First-principles data

compound	space group	functional	result
FeAlGe	#107	PBEsol	volume of the conventional unit cell 77.22 Å³; number of formula units Z 2
SrCaSe4	P4/nbm	vdW-DF-cx	volume of the conventional unit cell (12 atoms) 310.2 Å³